DFT results

InSiTe (space group R-3m, no. 166), Te vacancy, in the growth that favours it most by r2SCAN+rVV10 with HSE06 band edges -> formation energy E_f of the defect with charge +1 for a Fermi level at the top of the valence band 1.16 eV, formation energy E_f of the defect with charge 0 for a Fermi level at the top of the valence band 0.63 eV, formation energy E_f of the defect with charge -1 for a Fermi level at the top of the valence band 1.44 eV, formation energy E_f of the defect with charge -2 for a Fermi level at the top of the valence band 2.53 eV
ordered Hf2.5Ti2.5Si3 (space group Amm2, no. 38) by DFT-r2SCAN -> Hf-5d N(E_F) per eV per Hf atom 0.37, Ti-3d N(E_F) per eV per Ti atom 0.81, Si-3p N(E_F) per eV per Si atom 0.052
Mn3LiS6 (space group P-3m1, no. 164) by r2SCAN+rVV10 -> mass per unit volume 3.53 g/cm3, energy above the convex hull of competing phases 27 meV atom⁻¹, cohesive energy E_c 3.97 eV atom⁻¹, total density of states (TDOS) at E_F 0.24 per eV per atom
Pb3Si (space group Pmma, no. 51) by BLYP -> incompressibility 25 GPa